First-principles data

rhombohedral Li₂FeIO₆ (R3̄, no. 148)
functional: PBEsol, harmonic
ratio of the lowest phonon gap's upper edge to its lower (1 if there is no gap) by PBEsol: 1.08
zero-point energy by PBEsol: 66.2 meV per atom
vibrational entropy at 298 K by PBEsol: 180 J/(mol K)
harmonic heat capacity at 298 K by PBEsol: 192 J/(mol K)